Simulation summary

K5Ni2O6 (#8) was studied in r2SCAN, where its cell volume V equals 470.6 Å³ and its number of atoms in the cell equals 26.

In5BP2As4 (#1) was studied in TPSS, where its cell volume V (12 atoms) equals 314.7 Å³ and its volume per atom equals 26.22 Å³.

Within LDA, Cs2FeCdSi6N6 (Fm-3m) is found to have a cell volume V (Z = 4) of 1677 Å³ and a volume per atom of 26.20 Å³.

Within PET-OMAD-S (machine-learned potential), CuGaPCl (#24) is found to have a cell volume V (16 atoms) of 323.1 Å³.